First-principles data

Calculations on HfZnIn2 in C2/m with DFT (r2SCAN) yield a unit cell volume of 157.6 Å³, a number of formula units Z of 2 and a volume per atom of 19.70 Å³. With rSCAN, we obtain for KLiTa2O6 in Cmmm a unit cell volume (20 atoms) of 247.1 Å³. Calculations on La3Ti2O4N3 in I-4m2 with hybrid DFT (HSE06) yield a unit cell volume (Z = 2) of 315.8 Å³. Calculations on Ho4Ga3Ge in Pmm2 with DFT (r2SCAN) yield a unit cell volume (Z = 1) of 183.3 Å³ and a volume per atom of 22.91 Å³.